{"formula": "Sr2TiO3F2", "sg": "P4/nmm", "case": "O vacancy, site 4f at 0.75 0.25 0.29", "xc": "r2SCAN with HSE06 band edges", "remark": "further charges may be stable", "zero-phonon transition energy for hole capture by the q = +1 defect [eV]": 2.48, "Franck–Condon shift for hole capture at charge +1 [eV]": 1.13, "mean energy of the phonons coupled to hole capture by a centre of charge +1 [meV]": 59, "lower bound on the Huang–Rhys factor S for hole capture in charge state +1": 19.1, "classical barrier height E_b for nonradiative h⁺ capture at q = +1 [eV]": 0.40, "vertical emission energy for radiative hole capture by the +1 state [eV]": 1.35}
{"formula": "NaW2O5(AsO4)", "sg": "P2_12_12_1, no. 19", "case": "point defect As(W), Wyckoff position 4a (0.11, 0.11, 0.65)", "xc": "r2SCAN with HSE06 band edges", "remark": "further charges may be stable", "zero-phonon transition energy for hole capture by the q = -1 defect [eV]": 1.72, "Franck–Condon shift for hole capture at charge -1 [eV]": 1.02, "classical barrier height E_b for nonradiative h⁺ capture at q = -1 [eV]": 0.12}
{"formula": "MgSe2O5", "sg": "Pbcn", "case": "Al on Mg's site", "xc": "r2SCAN with HSE06 band edges", "zero-phonon transition energy for hole capture by the q = 0 defect [eV]": 2.61, "Franck–Condon shift for hole capture at charge 0 [eV]": 1.59, "mean energy of the phonons coupled to hole capture by a centre of charge 0 [meV]": 49, "lower bound on the Huang–Rhys factor S for hole capture in charge state 0": 32.4, "classical barrier height E_b for nonradiative h⁺ capture at q = 0 [eV]": 0.16, "vertical emission energy for radiative hole capture by the 0 state [eV]": 1.01}
{"formula": "lithium tantalum niobium oxide Li4TaNb3O12", "sg": "R3, no. 146", "case": "point defect Ti(Nb), Wyckoff position 3a (0, 0, 0.86)", "xc": "r2SCAN with HSE06 band edges", "E_ZPL (electron capture, initial charge 0) [eV]": 3.99, "relaxation energy for electron capture in charge state 0 [eV]": 1.32, "average phonon energy for electron capture in charge state 0 [meV]": 57, "lower limit on the Huang–Rhys factor for electron capture by a center of charge 0": 23.3, "vertical emission energy for radiative electron capture by the 0 state [eV]": 2.67}
{"formula": "silver zinc gallium sulfide AgZn3GaS5", "sg": "P1, no. 1", "case": "point defect V(Ag), Wyckoff position 1a (0.5, 0.13, 0.4)", "xc": "r2SCAN with HSE06 band edges", "remark": "further charges may be stable", "E_ZPL (electron capture, initial charge 0) [eV]": 2.53, "relaxation energy for electron capture in charge state 0 [eV]": 0.86, "average phonon energy for electron capture in charge state 0 [meV]": 17, "lower limit on the Huang–Rhys factor for electron capture by a center of charge 0": 50.0, "classical activation energy for non-radiative electron capture by a centre of charge 0 [eV]": 0.81, "vertical emission energy for radiative electron capture by the 0 state [eV]": 1.67}
{"formula": "beta-Si3N4", "case": "point defect Ta(i)", "xc": "hybrid DFT (HSE06)", "zero-phonon transition energy for hole capture by the q = +1 defect [eV]": 3.10, "Franck–Condon shift for hole capture at charge +1 [eV]": 0.65, "mean energy of the phonons coupled to hole capture by a centre of charge +1 [meV]": 84, "classical barrier height E_b for nonradiative h⁺ capture at q = +1 [eV]": 2.32, "vertical emission energy for radiative hole capture by the +1 state [eV]": 2.45, "emission FWHM at 300 K for hole capture in charge state +1 [eV]": 0.57}
{"formula": "zirconium tin fluoride ZrSnF6", "sg": "P2/c, no. 13", "case": "point defect V(F), Wyckoff site 4g, x = 0.11, y = 0.2, z = 0.03", "xc": "r2SCAN+rVV10 with HSE06 band edges", "remark": "further charges may be stable", "zero-phonon transition energy for hole capture by the q = 0 defect [eV]": 3.49, "Franck–Condon shift for hole capture at charge 0 [eV]": 1.39, "mean energy of the phonons coupled to hole capture by a centre of charge 0 [meV]": 55, "lower bound on the Huang–Rhys factor S for hole capture in charge state 0": 25.2, "classical barrier height E_b for nonradiative h⁺ capture at q = 0 [eV]": 0.79, "vertical emission energy for radiative hole capture by the 0 state [eV]": 2.10}
{"formula": "NaPO3NH3", "sg": "P6_3, no. 173", "case": "point defect C(O)", "xc": "r2SCAN with HSE06 band edges", "E_ZPL (electron capture, initial charge +1) [eV]": 4.71, "relaxation energy for electron capture in charge state +1 [eV]": 1.41, "average phonon energy for electron capture in charge state +1 [meV]": 111, "classical activation energy for non-radiative electron capture by a centre of charge +1 [eV]": 1.92, "vertical emission energy for radiative electron capture by the +1 state [eV]": 3.30, "300 K emission peak width (FWHM) for capture of a CBM electron by the +1 charge state [eV]": 0.95}
{"formula": "sinoite (Si2ON2)", "case": "point defect La(Si)", "xc": "hybrid DFT (HSE06)", "E_ZPL (electron capture, initial charge 0) [eV]": 4.64, "average phonon energy for electron capture in charge state 0 [meV]": 84, "300 K emission peak width (FWHM) for capture of a CBM electron by the 0 charge state [eV]": 0.83}
{"formula": "magnesium vanadium nitride Mg2VN3", "sg": "Cmc2_1, no. 36", "case": "point defect Si(V)", "xc": "r2SCAN with HSE06 band edges", "remark": "further charges may be stable", "E_ZPL (electron capture, initial charge 0) [eV]": 2.19, "relaxation energy for electron capture in charge state 0 [eV]": 0.55, "average phonon energy for electron capture in charge state 0 [meV]": 71, "lower limit on the Huang–Rhys factor for electron capture by a center of charge 0": 7.8, "classical activation energy for non-radiative electron capture by a centre of charge 0 [eV]": 1.21, "vertical emission energy for radiative electron capture by the 0 state [eV]": 1.63}
{"formula": "tetradymite (Bi2Te2S)", "sg": "R-3m, no. 166", "case": "point defect Ni(Bi)", "xc": "r2SCAN+rVV10 with HSE06 band edges", "E_ZPL (electron capture, initial charge 0) [eV]": 0.55, "relaxation energy for electron capture in charge state 0 [eV]": 0.37, "average phonon energy for electron capture in charge state 0 [meV]": 20, "lower limit on the Huang–Rhys factor for electron capture by a center of charge 0": 18.4, "classical activation energy for non-radiative electron capture by a centre of charge 0 [eV]": 0.02}
{"formula": "lutetium aluminum oxide Lu3AlO6", "sg": "Cmc2_1, no. 36", "case": "point defect Lu(i)", "xc": "r2SCAN with HSE06 band edges", "zero-phonon transition energy for hole capture by the q = +1 defect [eV]": 3.89, "Franck–Condon shift for hole capture at charge +1 [eV]": 1.16, "mean energy of the phonons coupled to hole capture by a centre of charge +1 [meV]": 60, "lower bound on the Huang–Rhys factor S for hole capture in charge state +1": 19.1, "classical barrier height E_b for nonradiative h⁺ capture at q = +1 [eV]": 1.61, "vertical emission energy for radiative hole capture by the +1 state [eV]": 2.73}
{"formula": "C12H10MgO5S", "sg": "C2/c, no. 15", "case": "point defect V(H), Wyckoff position 8f (0.19, 0.31, 0.2)", "xc": "r2SCAN+rVV10 with HSE06 band edges", "zero-phonon transition energy for hole capture by the q = -1 defect [eV]": 2.96, "Franck–Condon shift for hole capture at charge -1 [eV]": 0.76, "mean energy of the phonons coupled to hole capture by a centre of charge -1 [meV]": 107, "classical barrier height E_b for nonradiative h⁺ capture at q = -1 [eV]": 1.59, "vertical emission energy for radiative hole capture by the -1 state [eV]": 2.20, "emission FWHM at 300 K for hole capture in charge state -1 [eV]": 0.68}
{"formula": "Ga4SiO8", "sg": "C2/m, no. 12", "case": "point defect Al(Si)", "xc": "r2SCAN with HSE06 band edges", "remark": "further charges may be stable", "E_ZPL (electron capture, initial charge 0) [eV]": 3.35, "relaxation energy for electron capture in charge state 0 [eV]": 1.27, "average phonon energy for electron capture in charge state 0 [meV]": 69, "lower limit on the Huang–Rhys factor for electron capture by a center of charge 0": 18.5, "classical activation energy for non-radiative electron capture by a centre of charge 0 [eV]": 0.85, "vertical emission energy for radiative electron capture by the 0 state [eV]": 2.08}
{"formula": "Ba6SrZr(BO3)6", "sg": "R-3", "case": "Al on Zr's site", "xc": "r2SCAN with HSE06 band edges", "remark": "further charges may be stable", "E_ZPL (electron capture, initial charge 0) [eV]": 4.38, "relaxation energy for electron capture in charge state 0 [eV]": 1.22, "average phonon energy for electron capture in charge state 0 [meV]": 79, "lower limit on the Huang–Rhys factor for electron capture by a center of charge 0": 15.5, "classical activation energy for non-radiative electron capture by a centre of charge 0 [eV]": 2.05, "vertical emission energy for radiative electron capture by the 0 state [eV]": 3.16}
{"formula": "rutile SnO2", "sg": "P42/mnm", "case": "interstitial O", "xc": "r2SCAN with HSE06 band edges", "E_ZPL (electron capture, initial charge +1) [eV]": 2.06, "relaxation energy for electron capture in charge state +1 [eV]": 0.87, "average phonon energy for electron capture in charge state +1 [meV]": 64, "lower limit on the Huang–Rhys factor for electron capture by a center of charge +1": 13.6, "classical activation energy for non-radiative electron capture by a centre of charge +1 [eV]": 0.40, "vertical emission energy for radiative electron capture by the +1 state [eV]": 1.18}